{"compound": "FeGeO₃ clinopyroxene", "space_group": "C2/c, #15", "method": "r2SCAN+U", "electron density of states mass [m_e]": 0.37, "effective density of conduction states at 300 K [per cm³]": 5.6e+18, "distance to the next conduction band of its spin [eV]": 1.59, "hole mass [m_e]": 13, "hole density of states mass [m_e]": 11, "effective density of valence states at 300 K [per cm³]": 9.6e+20}
{"compound": "CaGa₂SnO₆", "space_group": "R3, #146", "method": "DFT (r2SCAN)", "electron density of states mass [m_e]": 0.27, "effective density of conduction states at 300 K [per cm³]": 3.6e+18, "distance to the next conduction band [eV]": 3.50, "hole mass [m_e]": 6.1, "hole density of states mass [m_e]": 19, "effective density of valence states at 300 K [per cm³]": 2.1e+21}
{"compound": "RbBiMnI6", "space_group": "P312", "method": "r2SCAN+U+rVV10", "electron density of states mass [m_e]": 1.9, "effective density of conduction states at 300 K [per cm³]": 6.5e+19, "distance to the next conduction band of its spin [eV]": 0.01, "hole mass [m_e]": 10, "hole density of states mass [m_e]": 11, "effective density of valence states at 300 K [per cm³]": 9.4e+20}
{"compound": "Y₂AgAuSe₄", "space_group": "P-6m2, #187", "method": "r2SCAN+rVV10", "electron density of states mass [m_e]": 1.2, "effective density of conduction states at 300 K [per cm³]": 3.2e+19, "distance to the next conduction band [eV]": 0.46, "hole mass [m_e]": 0.59, "hole density of states mass [m_e]": 0.91, "effective density of valence states at 300 K [per cm³]": 2.2e+19}
{"compound": "La7GdO12", "space_group": "I212121", "method": "DFT (r2SCAN)", "electron density of states mass [m_e]": 0.57, "effective density of conduction states at 300 K [per cm³]": 1.1e+19, "distance to the next conduction band of its spin [eV]": 0.33, "distance to the conduction bottom of the other spin [eV]": 0.02, "hole mass [m_e]": 8.4, "hole density of states mass [m_e]": 7.0}
{"compound": "K₄Ti₂(PO₄)F₉", "space_group": "P2₁/c, #14", "method": "DFT (r2SCAN)", "electron density of states mass [m_e]": 14, "effective density of conduction states at 300 K [per cm³]": 1.3e+21, "distance to the next conduction band [eV]": 0.00, "hole mass [m_e]": 36, "hole density of states mass [m_e]": 16, "effective density of valence states at 300 K [per cm³]": 1.6e+21}
{"compound": "RbHoMgBr₆", "space_group": "P-31c, #163", "method": "r2SCAN+rVV10", "electron density of states mass [m_e]": 2.5, "effective density of conduction states at 300 K [per cm³]": 9.7e+19, "distance to the next conduction band [eV]": 0.00, "hole mass [m_e]": 4.4, "hole density of states mass [m_e]": 9.3, "effective density of valence states at 300 K [per cm³]": 7.1e+20}
{"compound": "C8H12N2O4", "space_group": "P-1", "method": "r2SCAN+rVV10", "electron density of states mass [m_e]": 9.0, "effective density of conduction states at 300 K [per cm³]": 6.8e+20, "distance to the next conduction band [eV]": 0.02, "hole mass [m_e]": 19, "hole density of states mass [m_e]": 10, "effective density of valence states at 300 K [per cm³]": 7.9e+20}
{"compound": "RbPbI₂F", "space_group": "P4/mmm, #123", "method": "r2SCAN+rVV10", "electron density of states mass [m_e]": 0.92, "effective density of conduction states at 300 K [per cm³]": 2.2e+19, "distance to the next conduction band [eV]": 0.00, "hole mass [m_e]": 0.20, "hole density of states mass [m_e]": 0.21, "effective density of valence states at 300 K [per cm³]": 2.4e+18}
{"compound": "SrS3", "space_group": "P-421m", "method": "DFT (r2SCAN)", "electron density of states mass [m_e]": 1.2, "effective density of conduction states at 300 K [per cm³]": 3.2e+19, "distance to the next conduction band [eV]": 0.09, "hole mass [m_e]": 2.4, "hole density of states mass [m_e]": 4.7, "effective density of valence states at 300 K [per cm³]": 2.6e+20}
{"compound": "CsSmGeSe₄", "space_group": "P2₁2₁2₁, #19", "method": "r2SCAN+rVV10", "electron density of states mass [m_e]": 2.6, "effective density of conduction states at 300 K [per cm³]": 1.1e+20, "distance to the next conduction band [eV]": 0.00, "hole mass [m_e]": 0.77, "hole density of states mass [m_e]": 1.7, "effective density of valence states at 300 K [per cm³]": 5.4e+19}
{"compound": "CsSbO(OH)₄", "space_group": "P-1, #2", "method": "DFT (r2SCAN)", "electron density of states mass [m_e]": 0.50, "effective density of conduction states at 300 K [per cm³]": 8.8e+18, "distance to the next conduction band [eV]": 2.13, "hole mass [m_e]": 23, "hole density of states mass [m_e]": 16, "effective density of valence states at 300 K [per cm³]": 1.6e+21}
{"compound": "Ba₂NdNbO₆", "space_group": "Fm-3m, #225", "method": "DFT (r2SCAN)", "electron density of states mass [m_e]": 5.4, "effective density of conduction states at 300 K [per cm³]": 3.1e+20, "distance to the next conduction band [eV]": 0.00, "hole mass [m_e]": 2.5, "hole density of states mass [m_e]": 7.8, "effective density of valence states at 300 K [per cm³]": 5.5e+20}
{"compound": "Be₂MnBr₆", "space_group": "Ibam, #72", "method": "r2SCAN+U+rVV10", "electron density of states mass [m_e]": 8.6, "effective density of conduction states at 300 K [per cm³]": 6.3e+20, "distance to the next conduction band of its spin [eV]": 0.13, "hole mass [m_e]": 3.2, "hole density of states mass [m_e]": 4.0, "effective density of valence states at 300 K [per cm³]": 2e+20}
{"compound": "CaCuCrSe3", "space_group": "P21/m", "method": "DFT (r2SCAN)", "electron density of states mass [m_e]": 2.6, "effective density of conduction states at 300 K [per cm³]": 1e+20, "distance to the next conduction band of its spin [eV]": 0.15, "hole mass [m_e]": 0.83, "hole density of states mass [m_e]": 1.9, "effective density of valence states at 300 K [per cm³]": 6.4e+19}
{"compound": "Zn₉Mn₃(PO₄)₈", "space_group": "P-1, #2", "method": "r2SCAN+U", "electron density of states mass [m_e]": 0.34, "effective density of conduction states at 300 K [per cm³]": 4.9e+18, "distance to the next conduction band of its spin [eV]": 1.15, "distance to the conduction bottom of the other spin [eV]": 0.04, "hole mass [m_e]": 33, "hole density of states mass [m_e]": 11}